First-principles data

At the r²SCAN level, Nb2NiB2 in Cmmm shows a spectral reflectance R(λ) at 450 nm of 50 %, a spectral reflectance R(λ) at 550 nm of 53 %, a spectral reflectance R(λ) at 633 nm of 52 % and a spectral reflectance R(λ) at 650 nm of 52 %.